Computed values

Task: estimate the r2SCAN+rVV10 result for the (001) facet of monoclinic Ba2SiTe4 (space group P2_1/m, #11) (terminated by Ba over Te).
Answer: calculated electronic band gap of the surface 1.41 eV

Q: What does r2SCAN give for the (010) facet of krauskopfite (BaSi2O4(OH)2·2H2O) (terminated by H (out of OH) over O, H, O (out of OH) and H)?
A: The calculated electronic band gap of the surface is 5.53 eV.